r²SCAN predicts that Li5InO4 (P2/m, No. 10) has a valence-band separation E_v1 − E_v2 of 0.08 eV.
r²SCAN+rVV10 gives yellow-phase CsSnI3 a valence-band separation E_v1 − E_v2 of 0.00 eV.
r²SCAN+rVV10 gives Tl3La2HoTe6 (C2/m, No. 12) a valence-band separation E_v1 − E_v2 of 0.85 eV.
r²SCAN+rVV10 predicts that Rb2HgSe (Fm-3m) has a valence-band separation E_v1 − E_v2 of 0.27 eV.
r²SCAN predicts that Ba2SrWN4 (Pmn21, No. 31) has a valence-band separation E_v1 − E_v2 of 0.29 eV.
r²SCAN predicts that Li2AgPO4 (I-42m) has a valence-band separation E_v1 − E_v2 of 1.01 eV.
r²SCAN+rVV10 predicts that LiBa2GaSe4 (P21/m, No. 11) has a valence-band separation E_v1 − E_v2 of 0.15 eV.
r²SCAN predicts that Rb2PO3F (Pnma, No. 62) has a valence-band separation E_v1 − E_v2 of 0.00 eV.
r²SCAN gives Sr4PdTi3O12 (P-1, No. 2) a valence-band separation E_v1 − E_v2 of 0.01 eV.
r²SCAN gives K3Ta(O2)4 (I-42m) a valence-band separation E_v1 − E_v2 of 0.10 eV.
r²SCAN predicts that KMg4(PO4)3 (Pnnm, No. 58) has a valence-band separation E_v1 − E_v2 of 0.00 eV.
r²SCAN+rVV10 predicts that C16H20O3 (P-1) has a valence-band separation E_v1 − E_v2 of 0.16 eV.
r²SCAN gives X2-Y2SiO5 (C2/c, No. 15) a valence-band separation E_v1 − E_v2 of 0.06 eV.
r²SCAN predicts that Ba3HfTa4O15 (Pc, No. 7) has a valence-band separation E_v1 − E_v2 of 0.00 eV.
r²SCAN+rVV10 predicts that C10H10N4O6Zn (P21/c, No. 14) has a valence-band separation E_v1 − E_v2 of 0.00 eV.